First-principles data

Compound & Space group & Functional & Density of states within about 0.4 eV of the Fermi level [states/eV per atom] \\
\hline
tetragonal AlLa2Pd3Si4 & P-4m2, No. 115 & r2SCAN+SOC & 0.326 \\